Simulation summary

sodium lanthanum disulfide (NaLaS2) (space group R-3m); r²SCAN+rVV10; static relative permittivity 13.4